Within LDA, Sr3LiPd3 (Cmcm) (+3.6% shear strain between [010] and [100]) is found to have a near-Fermi-level density of states (DOS, window half-width ≈ 0.4 eV) of 0.417 states/eV per atom.
AlB2 (P6/mmm) was studied in r2SCAN, where its Al RMS displacement per axis at 0 K equals 0.051 Å and its B RMS displacement per axis at 0 K equals 0.054 Å.
Within r2SCAN, NdMn2Si2 (I4/mmm) is found to have a ρλ product along the least favorable axis of 25.6 ×10⁻¹⁶ Ω m².
Within r2SCAN, Cs(NH$_{3}$)NH$_{2}$ (Pnma, No. 62) is found to have an energy above hull (E$_{hull}$) of 15 meV/atom, a cohesive energy of the solid of 3.12 eV per atom and a ρ of 2.84 g/cm³.